DFT results

[DFT-LDA] Cs2HgSe2 (space group I4/mmm): cell volume V (10 atoms) = 433.3 Å³
[DFT (PBEsol)] BaO3Ta (space group Pm-3m): volume of the unit cell (5 atoms) = 68.06 Å³, volume per atom = 13.61 Å³
[DFT (PBE)] CuS2Y (space group P21/c): conventional cell volume (Z = 4) = 300.0 Å³
[SevenNet-0 (machine-learned potential)] ordered Al0.5In0.5Sb (space group R3m): volume of the conventional unit cell (hexagonal axes) = 398.7 Å³, number of atoms in the cell = 12
[PET-MAD-S 1.6 (machine-learned potential)] AgBr3 (space group R-3m): volume of the unit cell (hexagonal axes) = 383.0 Å³, number of formula units Z = 3
[DFT-LDA] CdSSnTe (space group R3m): volume of the unit cell (hexagonal axes) = 294.6 Å³, number of atoms in the cell = 12
[r2SCAN meta-GGA] LuTaSe4 (space group P2/c): unit cell volume (12 atoms) = 294.5 Å³
[r2SCAN meta-GGA] B2Co5Ta3 (space group P4/mbm): conventional cell volume (20 atoms) = 230.2 Å³